First-principles data

With HSE06+D3(BJ), we obtain for monoclinic InSbTe₂S [Cm] a volume of the conventional unit cell (20 atoms) of 555.5 Å³. With DFT (r2SCAN), we obtain for monoclinic LiSc₂TaO₆ [P2₁/c] a volume of the conventional unit cell of 220.2 Å³ and a number of formula units Z of 2. Calculations on cubic Ni [Pm3̄n] with PET-OMat-S (machine-learned potential) yield a volume of the conventional unit cell of 88.00 Å³ and a number of atoms in the cell of 8. With DFT (r2SCAN), we obtain for rhombohedral TlOCl [R3̄m] a volume of the conventional unit cell (hexagonal axes) of 352.4 Å³, a number of formula units Z of 6 and a volume per atom of 19.58 Å³. With MACE-MPA-0 (machine-learned potential), we obtain for cubic MnCoCuPb [F4̄3m] a volume of the conventional unit cell of 242.5 Å³ and a number of formula units Z of 4. With hybrid DFT (HSE06), we obtain for MgC2 [P42/mnm] a volume of the conventional unit cell of 76.17 Å³ and a number of atoms in the cell of 6. With SevenNet-0+D3(BJ) (machine-learned potential), we obtain for InAlO3 [I4/mcm] a volume of the conventional unit cell (20 atoms) of 204.3 Å³ and a volume per atom of 10.22 Å³. Calculations on hexagonal NbAuSe₂ [P6₃/mmc] with DFT (r2SCAN) yield a volume of the conventional unit cell of 171.3 Å³ and a number of atoms in the cell of 8. Calculations on hexagonal Lu₂RuO₅ [P6₃/mmc] with DFT (r2SCAN) yield a volume of the conventional unit cell (Z = 2) of 204.0 Å³. Calculations on monoclinic Ag₂NiMnO₄ [P2/c] with r2SCAN+U yield a volume of the conventional unit cell of 188.5 Å³ and a number of atoms in the cell of 16. With DFT (PBEsol), we obtain for orthorhombic Rb₃NbO₄ [Imm2] a volume of the conventional unit cell of 378.8 Å³ and a number of formula units Z of 2. With DFT (r2SCAN), we obtain for orthorhombic AgCrGeS₄ [Imma] a volume of the conventional unit cell of 535.1 Å³ and a number of atoms in the cell of 28. Calculations on Mo3N4 [P63/m] with DFT (r2SCAN) yield a volume of the conventional unit cell (14 atoms) of 167.7 Å³ and a volume per atom of 11.98 Å³. Calculations on rhombohedral KReCl₆ [R3̄] with r2SCAN+D3(BJ)-ATM yield a volume of the conventional unit cell (hexagonal axes, Z = 3) of 608.3 Å³. Calculations on monoclinic SnSi₁₁ [Cm] with DFT (PBE) yield a volume of the conventional unit cell of 516.5 Å³ and a number of atoms in the cell of 24. With DFT (r2SCAN), we obtain for tetragonal KSrOsO₄ [I4mm] a volume of the conventional unit cell (14 atoms) of 194.6 Å³. Calculations on B20 CrGe [P2₁3] with DFT (PBEsol) yield a volume of the conventional unit cell (8 atoms) of 103.8 Å³. With SevenNet-0 (machine-learned potential), we obtain for monoclinic Sc₄O₃S₃ [P2/m] a volume of the conventional unit cell (10 atoms) of 157.9 Å³ and a volume per atom of 15.79 Å³. Calculations on cubic TiSiO₄ [F4̄3m] with CHGNet 0.3.0 (machine-learned potential) yield a volume of the conventional unit cell (24 atoms) of 500.4 Å³ and a volume per atom of 20.85 Å³. Calculations on rhombohedral SrIrGe₂ [R3̄m] with optB86b-vdW+U yield a volume of the conventional unit cell (hexagonal axes) of 254.6 Å³, a number of formula units Z of 3 and a volume per atom of 21.22 Å³. Calculations on monoclinic Fe₄Ga₃AlO₁₂ [Pm] with r2SCAN+U yield a volume of the conventional unit cell of 212.6 Å³, a number of atoms in the cell of 20 and a volume per atom of 10.63 Å³. Calculations on tetragonal Y₃Os₂Au [P4/mmm] with SG4 yield a volume of the conventional unit cell of 120.7 Å³ and a number of atoms in the cell of 6. Calculations on hexagonal NaGeAs [P6₃mc] with DFT (r2SCAN) yield a volume of the conventional unit cell of 140.0 Å³ and a number of formula units Z of 2. Calculations on trigonal Cd₂HgSe₃ [P3m1] with DFT (PBE) yield a volume of the conventional unit cell (Z = 2) of 362.1 Å³. Calculations on half-Heusler TiNiSi with MACE-MPA-0 (machine-learned potential) yield a volume of the conventional unit cell of 173.3 Å³ and a number of atoms in the cell of 12. Calculations on orthorhombic CsLiO [Cmce] with r2SCAN+rVV10 yield a volume of the conventional unit cell of 463.9 Å³, a number of formula units Z of 8 and a volume per atom of 19.33 Å³. Calculations on triclinic Ca₂As₂O₇ [P1̄] with MACE-MPA-0 (machine-learned potential) yield a volume of the conventional unit cell of 329.0 Å³, a number of formula units Z of 2 and a volume per atom of 14.95 Å³. Calculations on sofiite (Zn₂(SeO₃)Cl₂) with r2SCAN+rVV10 yield a volume of the conventional unit cell of 1155 Å³ and a number of atoms in the cell of 64. With r2SCAN+rVV10, we obtain for Ba2Cd2P3 [C2/m] a volume of the conventional unit cell of 746.2 Å³ and a number of atoms in the cell of 28. Calculations on chalcopyrite MgSnAs₂ with SevenNet-0 (machine-learned potential) yield a volume of the conventional unit cell of 458.8 Å³, a number of atoms in the cell of 16 and a volume per atom of 28.68 Å³. Calculations on tetragonal Ga₂SiO [I4̄2d] with DFT (PBEsol) yield a volume of the conventional unit cell of 263.5 Å³ and a number of atoms in the cell of 16. With r2SCAN+rVV10, we obtain for tetragonal Zr₂AlSb₂ [P4̄c2] a volume of the conventional unit cell (Z = 4) of 481.4 Å³.